Formula & Space group & System & Method & Mean distance to the nearest neighbour [Å] & Distance between the film's outermost nuclei [Å] & Shortest distance between two atoms [Å] \\
\hline
WC-type NbN & P-6m2 & (11-20) surface, 5.9 Å film & DFT (PBEsol) & 2.104 & 4.199 & 2.046 \\